Crystal, Symmetry, Theory, Result
BiN2SSc4, P-6m2, r²SCAN, unit-cell volume (Z = 1) 128.2 Å³
BaCdGa, P63/mmc, PET-OMAD-S (machine-learned potential), unit-cell volume (Z = 2) 177.3 Å³
K2AgTiF6, Fm-3m, SevenNet-l3i5 (machine-learned potential), unit-cell volume (40 atoms) 685.2 Å³; volume per atom 17.13 Å³
ThSiO4, P21/c, r²SCAN, unit-cell volume (24 atoms) 298.3 Å³; volume per atom 12.43 Å³
Ba3CaRu2O9, P-3m1, r²SCAN, unit-cell volume 209.7 Å³; number of atoms in the cell 15
O8ScTa2Y, P2, LDA, unit-cell volume (12 atoms) 137.5 Å³
ScNbH2, Pmmm, PET-MAD-S 1.6 (machine-learned potential), unit-cell volume (Z = 1) 46.51 Å³
Zr2GaBi3, P-4m2, HSE06, unit-cell volume 144.6 Å³; number of atoms in the cell 6; volume per atom 24.11 Å³
FeI3Tl, Pnma, r2SCAN+U+rVV10, unit-cell volume 674.2 Å³; number of formula units Z 4; volume per atom 33.71 Å³
GeSi3, Fmm2, PBE, unit-cell volume 359.9 Å³; number of formula units Z 4; volume per atom 22.49 Å³
B2N4Sr3, Pm-3m, r²SCAN, unit-cell volume 445.0 Å³; number of atoms in the cell 27
alpha-cesium lead triiodide, -, SCAN, unit-cell volume 252.3 Å³; number of formula units Z 1
Ge2MoNb, Imm2, r2SCAN-L, unit-cell volume (Z = 2) 137.6 Å³; volume per atom 17.20 Å³
aluminum tantalate, Pnc2, PBEsol, unit-cell volume 121.2 Å³; number of formula units Z 2
CaZn, Pm-3m, TM, unit-cell volume (Z = 1) 47.75 Å³
ordered Ga0.5Al0.5Bi, P3m1, PET-OMAD-S (machine-learned potential), unit-cell volume 127.4 Å³; number of atoms in the cell 4; volume per atom 31.84 Å³
CCoLa2Pd, P4/mmm, PBEsol, unit-cell volume 98.32 Å³; number of atoms in the cell 5
Ca5V4O15, P1, r²SCAN, unit-cell volume 283.0 Å³; number of formula units Z 1
tin dioxide, I41/amd, MACE-MPA-0 (machine-learned potential), unit-cell volume 360.3 Å³; number of formula units Z 4
Ag5CuSn6, R-3, r²SCAN, unit-cell volume (hexagonal axes) 808.0 Å³; number of formula units Z 3
Li2NbO6Ta, Imm2, r²SCAN, unit-cell volume 247.7 Å³; number of formula units Z 2
Cs3K3Se4Zn, P63mc, PET-OMat-S (machine-learned potential), unit-cell volume 830.6 Å³; number of atoms in the cell 22; volume per atom 37.76 Å³
BaGa2Se4, I422, r2SCAN+rVV10, unit-cell volume 399.0 Å³; number of atoms in the cell 14
ordered Sn0.25Si0.75, R3m, PBEsol, unit-cell volume (hexagonal axes) 279.8 Å³; number of atoms in the cell 12